First-principles data

Q: What does r2SCAN give for Y5GaGe2 (Cmcm)?
A: The unit cell volume (32 atoms) is 819.8 Å³.

Task: estimate the r2SCAN result for Cs2(BF4)Cl (I4/mcm).
Answer: unit cell volume (Z = 4) 733.1 Å³

Q: What does r2SCAN give for PbAs (Fm-3m)?
A: The unit cell volume is 210.3 Å³ and the number of atoms in the cell is 8.

Q: What does r2SCAN give for zinc phosphide (Pn-3m)?
A: The unit cell volume is 180.1 Å³, the number of atoms in the cell is 10 and the volume per atom is 18.01 Å³.

Q: What does PET-OMat-S (machine-learned potential) give for chalcopyrite silver aluminum telluride?
A: The unit cell volume is 503.4 Å³, the number of atoms in the cell is 16 and the volume per atom is 31.47 Å³.

Task: estimate the r2SCAN+rVV10 result for ZrTeS2 (P21/m).
Answer: unit cell volume (Z = 2) 186.6 Å³ and volume per atom 23.32 Å³

Q: What does PBEsol give for Sn3SeTe2 (C2/c)?
A: The unit cell volume (Z = 4) is 707.4 Å³.

Q: What does PBEsol give for Ti2NbN3 (I4/mmm)?
A: The unit cell volume (12 atoms) is 117.0 Å³ and the volume per atom is 9.746 Å³.